the study of adsorption in HSE06 (starting from r2SCAN's structures) gives the tetragonal Al2SiTe(110) surface (I-42d, #122) an adsorption energy of H by HSE06 of -0.14 eV.